When Sc2Ag3Ga2 (Cmmm) is calculated with DFT (r2SCAN), the Ga 4p electron count per atom (filled states) is 2.5 and the Ga 4p-band center vs. EF (occupied states) is -3.23 eV.
We ran DFT (r2SCAN) on V12PdGa3 (Pmmm) and found that its net magnetic moment μ is 0.0 μ_B/atom.
When an atomically thin sheet of ZrSnS4 (Pmc2_1) (layer number N = 1) is calculated with HSE06+D3, the theoretical Eg^dir is 1.844 eV.
We ran DFT (r2SCAN) on Mg2NbN3 (C2/m) and found that its V/N is 10 Å³ per atom.